DFT results

Within PBEsol, Na3MoO4 [I-42m] is found to have a conventional cell volume (Z = 2) of 240.1 Å³.
cubic perovskite CsSnF3 was studied in PBE, where its conventional cell volume equals 112.3 Å³ and its number of formula units Z equals 1.
Within r²SCAN, ordered In0.6Al0.4As0.2Sb0.8 [R3m] is found to have a conventional cell volume (hexagonal axes, 30 atoms) of 943.2 Å³.
Cr2TaMoC4 [P2/m] was studied in r2SCAN+rVV10, where its conventional cell volume equals 78.97 Å³, its number of formula units Z equals 1 and its volume per atom equals 9.871 Å³.
CuAlSi2As4 [Pc] was studied in r²SCAN, where its conventional cell volume equals 337.3 Å³, its number of formula units Z equals 2 and its volume per atom equals 21.08 Å³.
ScIr3B [Pm-3m] was studied in r²SCAN, where its conventional cell volume (Z = 1) equals 69.80 Å³.
Fe [I4/mmm] was studied in PBE, where its conventional cell volume (2 atoms) equals 21.84 Å³.
Cu4O3(O2) [P-4m2] was studied in PBEsol, where its conventional cell volume equals 98.01 Å³ and its number of formula units Z equals 1.
Within HSE06, Li2CaSiSe4 [I-4] is found to have a conventional cell volume of 418.4 Å³ and a number of atoms in the cell of 16.
Within SevenNet-0 (machine-learned potential), Al3In [Pm-3m] is found to have a conventional cell volume of 77.77 Å³ and a number of formula units Z of 1.
Within PET-OMAD-S (machine-learned potential), In5Al2N3Sb4 [R3m] is found to have a conventional cell volume (hexagonal axes) of 1001 Å³ and a number of atoms in the cell of 42.
ScClBr2 [C2/m] was studied in rVV10, where its conventional cell volume equals 467.3 Å³, its number of atoms in the cell equals 16 and its volume per atom equals 29.20 Å³.
CdAs2 [I4122] was studied in HSE06, where its conventional cell volume (Z = 4) equals 305.3 Å³.
Within GAM, CoPdSb2 [P-3m1] is found to have a conventional cell volume of 76.11 Å³ and a number of formula units Z of 1.
Within r²SCAN, YHfSe2F3 [Imm2] is found to have a conventional cell volume of 758.0 Å³ and a number of atoms in the cell of 28.
TaTiNb2Zn12 [I4/mmm] was studied in r2SCAN+rVV10, where its conventional cell volume (Z = 2) equals 466.5 Å³.